When ordered Zr0.5Ti0.5N (space group R-3m) is calculated with isotropic Eliashberg theory in r2SCAN, the superconducting critical temperature Tc (isotropic Migdal–Eliashberg, r2SCAN) is 12.6 K.